Computed values

Within DFT-r2SCAN, LiGe2N3 (Cmc21) (at 600 K) is found to have a cubic-to-harmonic force ratio in percent at classical thermal displacements of 19, a 100 × τ_4ph⁻¹/τ_total⁻¹ for heat-carrying modes of 6 and a percent of lattice heat conduction due to interband phonon tunneling of 1. boron (Pnnm) (at 600 K) was studied in DFT-r2SCAN, where its cubic-to-harmonic force ratio in percent at classical thermal displacements equals 18, its 100 × τ_4ph⁻¹/τ_total⁻¹ for heat-carrying modes equals 14 and its percent of lattice heat conduction due to interband phonon tunneling equals 7. Within DFT-r2SCAN, Hf2Pt2InBi (I-42d) (at 300 K) is found to have a cubic-to-harmonic force ratio in percent at classical thermal displacements of 14, a 100 × τ_4ph⁻¹/τ_total⁻¹ for heat-carrying modes of 4 and a percent of lattice heat conduction due to interband phonon tunneling of 2. Within DFT-r2SCAN, UO2Cl2 (Pnma) (at 300 K) is found to have a cubic-to-harmonic force ratio in percent at classical thermal displacements of 16. Within DFT-r2SCAN, scandium carbodiimide (R-3c) (at 300 K) is found to have a cubic-to-harmonic force ratio in percent at classical thermal displacements of 15. Within DFT-r2SCAN, monoclinic Ta6S (at 600 K) is found to have a cubic-to-harmonic force ratio in percent at classical thermal displacements of 17, a 100 × τ_4ph⁻¹/τ_total⁻¹ for heat-carrying modes of 6 and a percent of lattice heat conduction due to interband phonon tunneling of 7. Within r²SCAN+rVV10, CrHf3Se8 (R-3m) (at 600 K) is found to have a cubic-to-harmonic force ratio in percent at classical thermal displacements of 26, a 100 × τ_4ph⁻¹/τ_total⁻¹ for heat-carrying modes of 12 and a percent of lattice heat conduction due to interband phonon tunneling of 5. Within DFT-r2SCAN, SrCuScS3 (Cmcm) (at 300 K) is found to have a cubic-to-harmonic force ratio in percent at classical thermal displacements of 20, a 100 × τ_4ph⁻¹/τ_total⁻¹ for heat-carrying modes of 12 and a percent of lattice heat conduction due to interband phonon tunneling of 7. Within DFT-r2SCAN, AlAsTe (Pca21) (at 600 K) is found to have a cubic-to-harmonic force ratio in percent at classical thermal displacements of 23, a 100 × τ_4ph⁻¹/τ_total⁻¹ for heat-carrying modes of 16 and a percent of lattice heat conduction due to interband phonon tunneling of 8. Within DFT-r2SCAN, delafossite LaCuO2 (at 300 K) is found to have a cubic-to-harmonic force ratio in percent at classical thermal displacements of 20, a 100 × τ_4ph⁻¹/τ_total⁻¹ for heat-carrying modes of 20 and a percent of lattice heat conduction due to interband phonon tunneling of 1. calcite CaCO3 (R-3c) (at 300 K) was studied in DFT-r2SCAN, where its cubic-to-harmonic force ratio in percent at classical thermal displacements equals 13. Within DFT-r2SCAN, Ti7NbN8 (Fm-3m) (at 600 K) is found to have a cubic-to-harmonic force ratio in percent at classical thermal displacements of 20 and a 100 × τ_4ph⁻¹/τ_total⁻¹ for heat-carrying modes of 28.